NiCN2 (R-3m, no. 166) / GGA-PBEsol / magnetic moment per formula unit 0.00 μB